orthorhombic CoNiCuPd [#25]
functional: DFT (PBE)
unit cell volume: 98.99 Å³
number of atoms in the cell: 8

orthorhombic La3NiSi3 [#44]
functional: SevenNet-l3i5 (machine-learned potential)
conventional cell volume (14 atoms): 330.1 Å³